According to DFT-HSE06, the Gd-Pd-In compound Gd₂Pd₆In (P-3m1, no. 164) (remark: another spin order may be lower) has a total magnetic moment of 14.43 μB per formula unit.